Simulation summary

Crystal  Space group  Case  Theory  Remark  Result  expt.
Y$_2$Ag$_2$Sn  #127  -  DFT (r2SCAN)  -  colour CIELAB (L*) 78; colour CIELAB (a*) 2; colour CIELAB (b*) 0.00; colour CIELAB (C*) 2  -
Y$_4$ZrRh$_5$  #123  -  DFT (r2SCAN)  -  absorption of a small sphere in water (400 to 700 nm) 21 μm²/μm³; absorption of a small sphere in water (700 to 1350 nm) 6.6 μm²/μm³  -
(110)-oriented Ni$_5$ZnAl$_2$ surface  #65  spin-restricted  DFT (r2SCAN)  -  surface energy 2.2 J/m²  -
Al$_5$C$_3$N  #186  carbon-on-aluminum antisite, 2b site (1/3, 2/3, 0.08), under the growth conditions most favorable for the defect  r2SCAN with HSE06 band edges  further charges may be stable  formation energy with Fermi level in mid gap 2.66 eV  -
Sr3Au2Sn3  Cmcm  -  DFT (r2SCAN)  -  states at the Fermi level per eV per atom of its element (Sr 4d) 0.34; states at the Fermi level per eV per atom of its element (Au 5d) 0.10; states at the Fermi level per eV per atom of its element (Sn 5s) 0.023; states at the Fermi level per eV per atom of its element (Sn 5p) 0.56  -
NaTl2AlF6  R-3m  -  r2SCAN shifted to the HSE06 gap  -  refractive index at 589 nm (across c) 1.72; refractive index at 589 nm (along c) 1.70  -
Rb$_2$KUSe$_4$  #10  -  r2SCAN+rVV10  -  band centre from the valence band top (filled shells, U 5f) -0.74 eV; electrons per atom (filled shells, Se 4p) 4.7; band centre from the valence band top (filled shells, Se 4p) -1.44 eV  -
wakefieldite (YVO$_4$)  -  -  vdW-DF3-opt2  -  lattice constant a 7.130 Å; lattice constant c 6.284 Å  a = 7.105, c = 6.29 Å (wakefieldite)
CuFeCrO$_4$  #91  -  r2SCAN+U  -  electron density of states mass 7.5 m_e; effective density of conduction states at 300 K 5.1e+20 per cm³; distance to the next conduction band of its spin 0.00 eV; distance to the conduction bottom of the other spin 0.79 eV; hole mass 5.7 m_e; hole density of states mass 3.0 m_e  -
Cs3KPu2Br9  P-1  -  r2SCAN+U  -  states at the Fermi level per eV per atom of its element (Pu 6d) 0.022; states at the Fermi level per eV per atom of its element (Pu 5f) 3.30; states at the Fermi level per eV per atom of its element (Br 4p) 0.028  -
Sr3Pt4In7  C2/m  -  DFT (r2SCAN)  -  states at the Fermi level 0.38 per eV per atom  -
LaTcO5  P4/nmm  -  DFT (r2SCAN)  -  shear modulus 9 GPa; Young's modulus 24 GPa  -
Mg$_3$SnSTe$_2$Se  #8  -  DFT (r2SCAN)  -  volume 25 Å³ per atom  -
Mg2Ni4Si3  Cmce  -  DFT (r2SCAN)  -  field gradient Vzz (Mg) -0.63 ×10²¹ V/m²; field gradient's asymmetry (Mg) 0.97; quadrupole coupling size (Mg) 3.01 MHz; highest NQR line (Mg) 0.800 MHz  -
Cs2RbTl3Br6  C2/m  -  r2SCAN+rVV10 shifted to the HSE06 gap  -  refractive index at 589 nm (at 37° from c) 1.90; refractive index at 589 nm (along b) 1.92; refractive index at 589 nm (at 50° from a) 1.93  -
Ca$_7$H$_{12}$Cl$_2$  #174  at a temperature of 600 K  DFT (r2SCAN)  -  frequency below which heat is carried in 100 nm grains (50%) 99 cm-1; frequency below which heat is carried in 100 nm grains (90%) 171 cm-1  -
Fe5Al8  I-43m  -  DFT (r2SCAN)  -  formation energy -0.2 eV per atom  -
Pb$_3$Po$_2$Br$_2$  #12  -  DFT (r2SCAN)  -  r2SCAN gap without the coupling 0.98 eV  -
Hf$_2$MoVN$_2$  #6  -  DFT (PBEsol)  -  lowest optical phonon at the zone centre (negative if imaginary) 119.5 cm⁻¹; electron-phonon coupling constant λ 0.416; electrons' mean free path at 300 K 3.961 nm  -
Sr$_2$Zn$_4$Ge$_3$Bi  #115  -  DFT (r2SCAN)  -  nearest neighbours (Zn–Ge) 2.44 Å; nearest neighbours (Zn–Bi) 2.76 Å; nearest neighbours (Sr–Zn) 3.38 Å  -
TaC$_2$H$_6$SeCl$_5$  #36  -  r2SCAN+rVV10  -  energy above hull 19 meV/atom; cohesive energy 3.91 eV/atom; density 3.05 g/cm³; formation energy with spin-orbit coupling -0.771 eV/atom  -
La$_2$GeI$_2$(0001) [R$\bar{3}$m] covered by Au(111) [Fm$\bar{3}$m]  -  -  r2SCAN+rVV10  -  shortest distance across 3.27 Å; interface dipole 0.658 eV  -
ScZrSnC  P63mc  -  DFT (r2SCAN)  -  states at Fermi level with spin-orbit coupling 0.25 per eV per atom  -
ScAl3C3  P63/mmc  -  DFT (r2SCAN)  -  energy above hull 0.0 meV/atom; cohesive energy 5.87 eV/atom; density 3.32 g/cm³  -